FeCo4Ga3 (No. 123); r2SCAN meta-GGA; shear modulus: 98 GPa; E: 250 GPa
Cd2TeS (No. 122); r2SCAN+rVV10; shear modulus: 14.9 GPa; E: 40.8 GPa; Poisson's ratio ν: 0.37; density ρ: 5.42 g/cm3; bulk modulus (K): 51.7 GPa; A^U: 1.2
Bi7Ta3O18 (No. 12); r2SCAN meta-GGA; shear modulus: 53 GPa; E: 132 GPa
Gd2Ni12As7 (P-6); r2SCAN meta-GGA; shear modulus: 52.9 GPa; E: 143 GPa; Poisson's ratio ν: 0.35; density ρ: 8.94 g/cm3; bulk modulus (K): 157 GPa; A^U: 0.07
Na2CuFeF7 (No. 9); r2SCAN+U; shear modulus: 26.9 GPa; E: 70.0 GPa; Poisson's ratio ν: 0.30; density ρ: 3.60 g/cm3; bulk modulus (K): 55.7 GPa; A^U: 0.33
V4O5(PO4)2 (P1); r2SCAN+U; shear modulus: 73.6 GPa; E: 182 GPa; Poisson's ratio ν: 0.24; density ρ: 3.91 g/cm3; bulk modulus (K): 111 GPa; A^U: 0.58
Y5Se5S2 (No. 12); r2SCAN+rVV10; shear modulus: 38 GPa; E: 97 GPa
BaSrSb (P4/nmm); r2SCAN+rVV10; shear modulus: 19.3 GPa; E: 47.3 GPa; Poisson's ratio ν: 0.23; density ρ: 4.79 g/cm3; bulk modulus (K): 28.6 GPa; A^U: 0.43
Be6BC2 (No. 71); r2SCAN meta-GGA; shear modulus: 196 GPa; E: 434 GPa
Al24SnGe4TcO48 (No. 5); r2SCAN meta-GGA; shear modulus: 104 GPa; E: 264 GPa
AgSO3F (No. 4); r2SCAN meta-GGA; shear modulus: 8.5 GPa; E: 23.4 GPa; Poisson's ratio ν: 0.38; density ρ: 4.11 g/cm3; bulk modulus (K): 26.9 GPa; A^U: 1.3
Ni5Cr(PO4)6 (R3); r2SCAN+U; shear modulus: 50.7 GPa; E: 132 GPa; Poisson's ratio ν: 0.30; density ρ: 3.62 g/cm3; bulk modulus (K): 110 GPa; A^U: 0.07